## Ba2AuN (space group R-3m)
r²SCAN with spin–orbit coupling results
remark: The undoped crystal's own electrons and holes change the coefficient by 10 μV/K or more up to 10¹⁸ per cm³ at 600 K and up to 10¹⁹ at 900 K, and the second set's often at heavier doping and lower temperature too. Those values, of which some even have their sign reversed, hang on the gap, and on giving electrons and holes the same relaxation time. r2SCAN usually makes a gap too narrow. HSE06 gives these bands a gap of 0.93 eV
undoped Seebeck coefficient with scattering by density of states (600 K): -545 μV/K
undoped Seebeck coefficient with scattering by density of states (900 K): -367 μV/K